{"compound": "Rb4SiO4", "space_group": "P-1", "method": "PBEsol", "electron band mass [mₑ]": 0.42}
{"compound": "Cu2BiYO2Se2", "space_group": "P4mm", "method": "r2SCAN shifted to the HSE06 gap with spin–orbit coupling", "n_∞": 3.10, "high-frequency dielectric constant ε_∞": 9.62, "n(589 nm)": 3.64, "Δn (long-wavelength limit)": 0.099, "birefringence at a wavelength of 589 nm": 0.096, "threshold energy for direct absorption of 1 per micrometer [eV]": 1.19}
{"compound": "Ru5Zr3B2", "space_group": "P4/mbm", "method": "r²SCAN", "principal EFG component V_zz at the B site [×10²¹ V/m²]": 0.09, "asymmetry parameter η of the B EFG tensor": 0.61, "size of the B NMR quadrupolar coupling C_Q [MHz]": 0.084, "max. NQR freq. (B) [MHz]": 0.044}
{"compound": "Cd4Te3Se", "space_group": "Pmm2", "system": "Ag on Cd's site", "method": "r2SCAN+rVV10, against HSE06's band edges", "acceptor charge transition level referenced to the VBM [eV]": 0.38, "ionisation energy of the defect's deepest level with respect to the closer band edge [eV]": 0.38}
{"compound": "Sn2CoHf6", "space_group": "P-62m", "method": "r²SCAN", "mean Bader atomic volume of hafnium [Å^3]": 17.9, "mean Bader atomic volume of cobalt [Å^3]": 20.6, "mean Bader atomic volume of tin [Å^3]": 28.4}
{"compound": "ZnFe6Ge6", "space_group": "P6/mmm", "method": "r²SCAN", "calculated band-gap energy [eV]": 0.0}
{"compound": "vanadium aluminium carbide MAX phase", "space_group": "P63/mmc", "system": "under uniaxial strain of +4.5% in the [1-100] direction, other dimensions fixed", "method": "HSE06", "lowest optical phonon frequency at Γ (imaginary shown as negative) [cm⁻¹]": 108.4}
{"compound": "BiY2TeO8", "space_group": "Cmmm", "method": "r²SCAN", "ε″ (interband, 3 eV)": 0.75, "ε″ (interband, 5 eV)": 2.8}
{"compound": "Sn3Cu2Ca2", "space_group": "Cmcm", "method": "r²SCAN", "principal EFG component V_zz at the Cu site [×10²¹ V/m²]": -1.52, "asymmetry parameter η of the Cu EFG tensor": 0.46, "size of the Cu NMR quadrupolar coupling C_Q [MHz]": 8.08, "max. NQR freq. (Cu) [MHz]": 4.18}
{"compound": "β-Ga2O3", "space_group": "C2/m", "system": "Li on Ga's site next to Ti on Ga's site", "method": "HSE06", "transition level ε(2+/+) measured from the VBM [eV]": 0.52, "transition level ε(2+/+) measured down from the CBM [eV]": 3.66, "transition level ε(+/0) measured from the VBM [eV]": 1.00, "transition level ε(+/0) measured down from the CBM [eV]": 3.18, "transition level ε(0/-) measured from the VBM [eV]": 1.18, "transition level ε(0/-) measured down from the CBM [eV]": 3.00}
{"compound": "CrKBr2F", "space_group": "P4/mmm", "method": "r2SCAN+U+rVV10", "formation energy from the elements [eV per atom]": -1.9}
{"compound": "tetrarooseveltite (bismuth orthoarsenate)", "method": "PBEsol", "lowest optical phonon frequency at Γ (imaginary shown as negative) [cm⁻¹]": 79.65, "mean electronic dielectric constant ε_∞": 5.544, "direction-averaged n(0)": 2.354, "birefringence (n_e − n_o)": -0.032, "experimental value": "refractive index 2.2 (tetrarooseveltite, scheelite type, at 589 nm, mean index)"}